r2SCAN predicts that CaAgPO4 (Cmcm) has a conventional cell volume (28 atoms) of 359.2 Å³.

LAK gives SrPb2Bi (P4/mmm) a unit cell volume (Z = 1) of 138.9 Å³ and a volume per atom of 34.71 Å³.

r2SCAN gives RbAuO2 (Cmcm) a unit cell volume of 355.8 Å³ and a number of formula units Z of 4.

BLYP predicts that PrNi5 (P6/mmm) has a volume of the conventional unit cell (Z = 1) of 90.00 Å³ and a volume per atom of 15.00 Å³.

r²SCAN+rVV10 gives SiCO4 (C2) a unit cell volume (Z = 26) of 2147 Å³.

r2SCAN predicts that ZrCo2Ge (Immm) has a conventional cell volume (8 atoms) of 110.0 Å³.

SCAN gives Ba2B10O17 (P-1) a unit cell volume (Z = 2) of 616.5 Å³.

PBE gives LiBaLaTeO6 (F-43m) a volume of the conventional unit cell of 524.8 Å³ and a number of atoms in the cell of 40.

PBE predicts that YScInN3 (P3m1) has a unit cell volume of 78.85 Å³ and a number of atoms in the cell of 6.

r2SCAN gives BaNiSn2Ge (I4mm) a cell volume V of 237.2 Å³ and a number of formula units Z of 2.

MACE-MPA-0 (machine-learned potential) predicts that Nb2Co3Ni3 (C222) has a conventional cell volume (Z = 2) of 199.3 Å³.

PBE gives wurtzite ZnTe (P63mc) a unit cell volume (Z = 2) of 117.9 Å³ and a volume per atom of 29.48 Å³.

LDA gives Pb7Se6Te (C2/m) a unit cell volume (Z = 2) of 776.6 Å³.

r2SCAN gives Ta3NbAs4S4 (Pm) a volume of the conventional unit cell (12 atoms) of 215.2 Å³.

PET-OMat-S (machine-learned potential) predicts that TiNbO4 (Cmmm) has a unit-cell volume of 138.0 Å³ and a number of formula units Z of 2.

AM05 gives GeSiN2O (Cm) a unit cell volume of 129.9 Å³ and a number of atoms in the cell of 10.

r²SCAN+rVV10 gives Na2CaHgSb2 (Pmc21) a cell volume V of 328.2 Å³, a number of atoms in the cell of 12 and a volume per atom of 27.35 Å³.

r2SCAN gives Lu2Zr2Ag (I4/mmm) a volume of the unit cell of 237.3 Å³, a number of atoms in the cell of 10 and a volume per atom of 23.73 Å³.

PBE gives aluminum antimonide (F-43m) a volume of the conventional unit cell of 240.9 Å³, a number of formula units Z of 4 and a volume per atom of 30.11 Å³.

r2SCAN predicts that Zn3AsClI2 (Pm) has a unit cell volume (7 atoms) of 202.4 Å³ and a volume per atom of 28.91 Å³.

r²SCAN+U gives LiMnF3 (R3c) a unit cell volume (hexagonal axes, Z = 6) of 329.1 Å³ and a volume per atom of 10.97 Å³.

PBE gives VReIrPt (Pmm2) a unit cell volume (Z = 1) of 57.65 Å³.

SevenNet-0 (machine-learned potential) gives rhombohedral lanthanum oxyfluoride a unit-cell volume (hexagonal axes, 18 atoms) of 291.1 Å³.

PBE gives GaAlN2 (P3m1) a conventional cell volume of 44.80 Å³, a number of formula units Z of 1 and a volume per atom of 11.20 Å³.

PBEsol gives CdZn (P-6m2) a unit cell volume of 35.36 Å³ and a number of formula units Z of 1.

r2SCAN predicts that Sc6CoGa2 (P-62m) has a unit cell volume (Z = 1) of 183.3 Å³ and a volume per atom of 20.37 Å³.

MACE-MPA-0 (machine-learned potential) predicts that Y2CoGa8 (P4/mmm) has a conventional cell volume (Z = 1) of 201.2 Å³ and a volume per atom of 18.29 Å³.

PET-OMAD-S+D3(BJ) (machine-learned potential) gives CaSn2ZnO4 (I4mm) a unit cell volume of 265.3 Å³ and a number of atoms in the cell of 16.

PET-OMat-S (machine-learned potential) gives ZrPtSi (F-43m) a conventional cell volume of 229.8 Å³ and a number of atoms in the cell of 12.

HSEsol predicts that Al5AsP4 (Cmc21) has a cell volume of 828.0 Å³ and a number of atoms in the cell of 40.

r²SCAN+D4 gives Cu2In (Cmcm) a volume of the unit cell of 176.6 Å³ and a number of atoms in the cell of 12.

r2SCAN predicts that LuZnGa3 (I-4m2) has a cell volume (Z = 2) of 179.1 Å³.